Compound  Space group  Method  Unit-cell volume [Å³]  Number of formula units Z
NbTaN  No. 11  r²SCAN  81.31  2